Crystal; Space group; System; Method; Remark; Result
Cu4P3Se4(100) slab; P-1; Cu termination above P, from the bulk band edges; r2SCAN; -; surface electron affinity 4.29 eV
CuNiCoO4; C2/m; -; r²SCAN+U; -; spin polarisation at Fermi level -100 %
Ga2CS; I-42d; -; r2SCAN; doubtful; bulk modulus 115 GPa
SrLaPd; Cmcm; -; r²SCAN+rVV10; -; formation energy -0.50 eV per atom
La3Mg4Ga4; Immm; -; r2SCAN; -; "mean Bader charge (La) 1.29 e; mean Bader charge (Mg) 1.37 e; mean Bader charge (Ga) -2.34 e"
glassy Se55Sb27As18; -; -; r²SCAN+rVV10; a learned potential made the glass; density 5.04 g/cm³
Zr3Cu2Zn; P4/mmm; -; r2SCAN; metallic, and in good metals electrons carry most of the heat; "bulk over shear modulus 3.24; longitudinal sound speed 4.75 km/s; transverse sound speed 2.22 km/s; mean sound speed 2.50 km/s; Debye temperature 286 K; minimum lattice thermal conductivity 0.75 W/(m K)"
Ba2Sn2S5; C2/m; -; r²SCAN+rVV10; -; "absorption of a small sphere in water (400 to 700 nm) 17 μm²/μm³; absorption of a small sphere in water (700 to 1350 nm) 2.0 μm²/μm³"